Calculated properties

r²SCAN predicts that CoCr₄MnS₈ in F4̄3m has an effective valence band density of states (300 K) of 5.6e+20 cm^-3, a valence-band separation Ev1 − Ev2 within the VBM spin channel of 0.00 eV and an energy separation between the spin-up and spin-down valence-band maxima of 0.38 eV.

r²SCAN gives Rb2NpSi3O9 in P63/m an effective valence band density of states (300 K) of 1.5e+21 cm^-3, a valence-band separation Ev1 − Ev2 within the VBM spin channel of 0.00 eV and an energy separation between the spin-up and spin-down valence-band maxima of 2.10 eV.

r2SCAN+rVV10 predicts that Br₄Cs₂F₂Rh in I4/mmm has an effective valence band density of states (300 K) of 8.7e+19 cm^-3, a valence-band separation Ev1 − Ev2 within the VBM spin channel of 0.02 eV and an energy separation between the spin-up and spin-down valence-band maxima of 0.01 eV.

r2SCAN+U predicts that vanadium(III) oxyfluoride in Ama2 has an effective valence band density of states (300 K) of 8.2e+19 cm^-3, a valence-band separation Ev1 − Ev2 within the VBM spin channel of 0.08 eV and an energy separation between the spin-up and spin-down valence-band maxima of 2.42 eV.

r2SCAN+U predicts that Ba3FeGe5O14 in C2 has an effective valence band density of states (300 K) of 5e+20 cm^-3, a valence-band separation Ev1 − Ev2 within the VBM spin channel of 2.30 eV and an energy separation between the spin-up and spin-down valence-band maxima of 1.29 eV.

r2SCAN+U+rVV10 predicts that Sr2CrBr6 in P21/c has an effective valence band density of states (300 K) of 3.3e+20 cm^-3, a valence-band separation Ev1 − Ev2 within the VBM spin channel of 0.00 eV and an energy separation between the spin-up and spin-down valence-band maxima of 1.73 eV.

r²SCAN predicts that BaF₁₁Ti₂ in Ima2 has an effective valence band density of states (300 K) of 6.7e+20 cm^-3, a valence-band separation Ev1 − Ev2 within the VBM spin channel of 0.00 eV and an energy separation between the spin-up and spin-down valence-band maxima of 0.01 eV.

r²SCAN predicts that Pd₂S₄U in I4₁/a has an effective valence band density of states (300 K) of 8.5e+20 cm^-3, a valence-band separation Ev1 − Ev2 within the VBM spin channel of 0.00 eV and an energy separation between the spin-up and spin-down valence-band maxima of 0.46 eV.

r2SCAN+U gives CaCrO₇P₂ in P1̄ an effective valence band density of states (300 K) of 1.4e+21 cm^-3, a valence-band separation Ev1 − Ev2 within the VBM spin channel of 0.01 eV and an energy separation between the spin-up and spin-down valence-band maxima of 2.71 eV.

r²SCAN gives AmReH9 in P63/mmc an effective valence band density of states (300 K) of 4.8e+19 cm^-3 and a valence-band separation Ev1 − Ev2 within the VBM spin channel of 0.00 eV.

r²SCAN gives AmBaO₈P₂ in C2/c an effective valence band density of states (300 K) of 6.5e+20 cm^-3, a valence-band separation Ev1 − Ev2 within the VBM spin channel of 0.00 eV and an energy separation between the spin-up and spin-down valence-band maxima of 0.48 eV.

r2SCAN+U gives chromium(III) vanadate in Pmn2₁ an effective valence band density of states (300 K) of 6.6e+19 cm^-3, a valence-band separation Ev1 − Ev2 within the VBM spin channel of 0.00 eV and an energy separation between the spin-up and spin-down valence-band maxima of 1.03 eV.

r2SCAN+U predicts that CuCoCrF6 in P-31c has an effective valence band density of states (300 K) of 1.9e+21 cm^-3, a valence-band separation Ev1 − Ev2 within the VBM spin channel of 0.00 eV and an energy separation between the spin-up and spin-down valence-band maxima of 0.14 eV.

r2SCAN+U gives Li₃O₁₂P₃V₂ in P2₁/c an effective valence band density of states (300 K) of 5.9e+20 cm^-3, a valence-band separation Ev1 − Ev2 within the VBM spin channel of 0.00 eV and an energy separation between the spin-up and spin-down valence-band maxima of 1.83 eV.

r2SCAN+U predicts that vanadium(III) borate in P2₁/m has an effective valence band density of states (300 K) of 1e+21 cm^-3, a valence-band separation Ev1 − Ev2 within the VBM spin channel of 0.00 eV and an energy separation between the spin-up and spin-down valence-band maxima of 1.62 eV.

r2SCAN+rVV10 predicts that Fr2OsCl6 in Fm-3m has an effective valence band density of states (300 K) of 1.1e+21 cm^-3, a valence-band separation Ev1 − Ev2 within the VBM spin channel of 1.72 eV and an energy separation between the spin-up and spin-down valence-band maxima of 0.50 eV.

r2SCAN+rVV10 predicts that Cs₂NaCmCl₆ in Fm3̄m has an effective valence band density of states (300 K) of 4.3e+20 cm^-3, a valence-band separation Ev1 − Ev2 within the VBM spin channel of 0.00 eV and an energy separation between the spin-up and spin-down valence-band maxima of 0.54 eV.

r²SCAN gives K₄O₈Pu₃Sc in R3̄m an effective valence band density of states (300 K) of 6.7e+20 cm^-3 and a valence-band separation Ev1 − Ev2 within the VBM spin channel of 0.00 eV.